Simulation summary

ScPtZn [#63] by phonons alone in PBEsol, at 300 K -> electron mean free path at 300 K 9.8 nm